DFT results

crystal; symmetry; functional; result
Ra3SrS4; Cmmm, orthorhombic; r²SCAN+rVV10; "main component Vzz of the EFG tensor at Sr 0.96 ×10²¹ V/m²; EFG asymmetry (Sr) 0.12; abs(CQ) for Sr 7.11 MHz; highest-frequency Sr NQR line 1.18 MHz"
Pd2Pt5Al; Pbam, orthorhombic; r2SCAN; "main component Vzz of the EFG tensor at Pd 1.37 ×10²¹ V/m²; abs(CQ) for Pd 21.9 MHz; highest-frequency Pd NQR line 6.20 MHz; main component Vzz of the EFG tensor at Al -0.74 ×10²¹ V/m²; EFG asymmetry (Al) 0.16"
RuRhP; Pnma, orthorhombic; r2SCAN; "main component Vzz of the EFG tensor at P -3.27 ×10²¹ V/m²; EFG asymmetry (P) 0.56"
Hf2TiNi3PdAs4; Pm, monoclinic; r2SCAN; "main component Vzz of the EFG tensor at Ti 3.07 ×10²¹ V/m²; EFG asymmetry (Ti) 0.91; abs(CQ) for Ti 18.3 MHz; highest-frequency Ti NQR line 3.58 MHz"
YPt2GaGe; P4/nmm, tetragonal; r2SCAN; "main component Vzz of the EFG tensor at Ge -3.12 ×10²¹ V/m²; EFG asymmetry (Ge) 0.00; abs(CQ) for Ge 14.8 MHz; highest-frequency Ge NQR line 2.46 MHz"
K2CoCl2F2; C2/m, monoclinic; r²SCAN+U; "main component Vzz of the EFG tensor at F 6.77 ×10²¹ V/m²; EFG asymmetry (F) 0.45"
WRuRhIr; Pmmm, orthorhombic; r2SCAN; "main component Vzz of the EFG tensor at W 2.39 ×10²¹ V/m²; main component Vzz of the EFG tensor at Ru -2.02 ×10²¹ V/m²; EFG asymmetry (Ru) 0.87; abs(CQ) for Ru 22.4 MHz; highest-frequency Ru NQR line 6.06 MHz"
MnZnB; Cmcm, orthorhombic; r2SCAN; "main component Vzz of the EFG tensor at Mn -2.91 ×10²¹ V/m²; EFG asymmetry (Mn) 0.18; abs(CQ) for Mn 23.2 MHz; highest-frequency Mn NQR line 6.91 MHz; main component Vzz of the EFG tensor at Zn -3.22 ×10²¹ V/m²; EFG asymmetry (Zn) 0.06"